crystal  space group  functional  result
In3GaSe3  Pnnm  r2SCAN+rVV10  cell volume V (Z = 4) 743.7 Å³
ordered Mg<sub>0.125</sub>Hg<sub>0.875</sub>S<sub>0.5</sub>Se<sub>0.5</sub>  P3m1  r²SCAN  cell volume V (16 atoms) 439.4 Å³
Lu<sub>2</sub>O<sub>4</sub>Pt  Cmce  r²SCAN  cell volume V (28 atoms) 354.8 Å³
O<sub>2</sub>Te  C2/c  r2SCAN+rVV10  cell volume V (Z = 4) 183.8 Å³
GeH<sub>2</sub>Te  Cm  optB88-vdW  cell volume V (Z = 2) 201.8 Å³
Pt2In2Te5  P-3  r2SCAN+rVV10  cell volume V (72 atoms) 2146 Å³
Cs<sub>3</sub>NbO<sub>8</sub>  I-42m  PBEsol  cell volume V (Z = 2) 445.1 Å³
LaMgOsSi<sub>2</sub>  P4/nmm  PBE  cell volume V 200.9 Å³; number of atoms in the cell 10